crystal	symmetry	system	theory	remark	result
ScAuIn	P63/mmc	-	DFT (r2SCAN)	-	calculated E$_{gap}$ 0.00 eV
Chevrel MgMo$_6$S$_8$	-	-	DFT (r2SCAN)	-	ε$_2$ at 0.5 eV excluding the intraband (Drude) term 14; ε$_2$ at 0.75 eV excluding the intraband (Drude) term 4.3; ε$_2$ at 1 eV excluding the intraband (Drude) term 3.4; ε$_2$ at 1.25 eV excluding the intraband (Drude) term 3.7; ε$_2$ at 1.5 eV excluding the intraband (Drude) term 2.3; ε$_2$ at 2 eV excluding the intraband (Drude) term 16
Ir3 Nb2 Ru3	#164	-	vdW-DF-C09	-	near-Fermi-level density of states (DOS, window half-width ≈ 0.4 eV) 0.979 states/eV per atom
Cu1 Mg2 Zr3	#123	-	DFT (r2SCAN)	-	heat of formation 0.03 eV per atom
PbZrO4	I41md	-	DFT (r2SCAN)	-	highest linear electro-optical (Pockels) coefficient 2.04 pm/V; maximum electro-optic figure of merit n³r 24.7 pm/V; max. EO figure of merit n³r/ε$_r$ (ε$_r$ parallel to the field) 1.08 pm/V
chalcopyrite CdGeP2	I-42d	Sb on Ge's site	r²SCAN with HSE06 band edges	-	(+1/0) level relative to the valence band maximum 1.39 eV; (+1/0) level's depth below the conduction band minimum 0.28 eV; (0/-1) level relative to the valence band maximum 1.52 eV; (0/-1) level's depth below the conduction band minimum 0.15 eV
Fd-3m ZnGa2O4(100) on R-3m NaInSe2(10-14)	-	-	r²SCAN+rVV10	-	work of separation (WoS) 1.08 J/m2; shortest distance across the interface 2.13 angstrom; interface dipole potential step ΔV 2.15 eV
Ge1 Hf1 Ru1	#189	99Ru Mössbauer spectrum	DFT (r2SCAN)	-	δ(Ru) relative to metallic Ru -0.36 mm/s; quadrupole coupling eQV_zz at the Ru site 0.18 mm/s; principal EFG component V$_{zz}$ at the Ru site 2.28 ×10²¹ V/m²; EFG asymmetry (Ru) 0.18
C15H15ClN4O4	P-1	-	r²SCAN+rVV10	-	C–C nearest-neighbor distance 1.37 angstrom; C–Cl nearest-neighbor distance 1.73 angstrom
Mo1 Rh2 Zn1	#123	-	vdW-DF2	-	lowest optical phonon frequency at Γ (imaginary shown as negative) 113.5 cm⁻¹
H1 In1 Se1	#2	-	PBEsol+D3	doubtful: it includes the strain energy of another functional's geometry	heat of formation -0.30 eV per atom
Rh2 Zn3	#83	-	DFT (r2SCAN)	-	shear modulus G 68.0 GPa; modulus of elasticity in tension 180 GPa; Poisson ratio 0.32; mass per unit volume 9.92 g cm⁻³; bulk modulus 168 GPa; A$_U$ 1.1
Ba4 Np1 Se6	#167	-	r²SCAN+rVV10	-	⟨q$_{Bader}$⟩(Ba) 1.46 e; ⟨q$_{Bader}$⟩(Np) 1.84 e; ⟨q$_{Bader}$⟩(Se) -1.28 e
Cu1 Ir3 Pt4	#123	-	MACE-MPA-0 (machine-learned potential)	-	VRH shear modulus G 105.7 GPa; Young's modulus (Voigt–Reuss–Hill average) 280.1 GPa; C$_{11}$ 449.2 GPa; C$_{12}$ 174.6 GPa; C$_{13}$ 213.4 GPa; C$_{33}$ 320.0 GPa
Cd1 Mg1 Pb2 Se6 Sn2	#5	-1.5% biaxial strain in the (010) plane, other dimensions held	DFT-PBEsol	-	ΔE vs. the undeformed cell 5.340 meV per atom; half-trace of the in-plane stress tensor (compression negative) -2.158 GPa
Be1 Ni4 Ta1	#160	-	DFT (r2SCAN)	-	mass per unit volume 10.66 g cm⁻³; energy relative to competing phases 49 meV per atom; E$_{coh}$ 5.39 eV per atom; total DOS at the Fermi energy 0.77 per eV per atom
Al2 C2 Cr3 Mo1	#156	-	hybrid DFT (HSE06)	-	calculated E$_{gap}$ 0.00 eV
Co1 Mg1 Zn12	#12	-	DFT (r2SCAN)	-	volume-normalized absorption cross section of a small nanosphere in water (400–700 nm) 7.4 μm²/μm³; volume-normalized absorption cross section of a small nanosphere in water (700–1350 nm) 3.4 μm²/μm³
LiTaO3	Pnma	Ta 4f7/2 core level	hybrid DFT (HSE06)	-	E$_B$ measured from E$_{VBM}$ 23.10 eV
Cu2 K1 Li1 Se2	#164	-	DFT (r2SCAN)	-	energy above the hull (EAH) 73 meV per atom; E$_{coh}$ 3.31 eV per atom; mass per unit volume 4.63 g cm⁻³
Ir1 Mg7 Pt2	#156	-	DFT (r2SCAN)	-	Drude plasma frequency 4.98 eV; r.m.s. Fermi speed 7.64 ×10⁵ m/s; ρλ 17.1 ×10⁻¹⁶ Ω m²; lowest plasma frequency ω$_p$ 4.19 eV; ω$_p$,max 5.33 eV; resistivity scaling figure of merit ρλ for the best axis 14.9 ×10⁻¹⁶ Ω m²
MgTeO3	Pnma	-	DFT (r2SCAN)	-	B/G ratio 1.54; longitudinal wave velocity 4.71 km/s; v$_t$ 2.78 km/s; v$_m$ 3.08 km/s; Debye temp. 383 K; κ$_{ph}$,min 1.0 W/(m·K)
TlSb3F18	P-3	-	r²SCAN+rVV10	-	Sb–F nearest-neighbor distance 1.85 angstrom; Tl–F nearest-neighbor distance 2.22 angstrom
a-SiTe$_2$Se	-	-	r²SCAN+rVV10	a learned potential made the glass; this method failed its lab check; its conductivities tend to be low	AF thermal conductivity at 600 K 0.120 W/(m·K)